DFT results

Calculations on intermetallic Mg5NiAu4 (P4/mmm) with r2SCAN meta-GGA yield an unscreened free-electron (Drude) plasma energy of 7.36 eV, a minimum unscreened ħω_p over polarizations of 6.44 eV, a −ε1/ε2 at 633 nm of 1.4, a solar absorptivity of the opaque material of 18 %, a visible light transmission (VLT) through a 10 nm film of 22 % and a width of the energy range where the principal components of Re ε differ in sign of 0.00 eV.
With r2SCAN meta-GGA, we obtain for intermetallic LaPtIn (P-62m) an unscreened free-electron (Drude) plasma energy of 3.31 eV, a minimum unscreened ħω_p over polarizations of 2.88 eV, a lowest plasmon energy ħω_pl of 12.32 eV, a −ε1/ε2 at 633 nm of 0.06, a solar absorptivity of the opaque material of 45 % and a visible light transmission (VLT) through a 10 nm film of 28 %.